First-principles data

Rb2Sn3O7 (space group Pnma) by DFT-r2SCAN → volume 14.8 Å³ per atom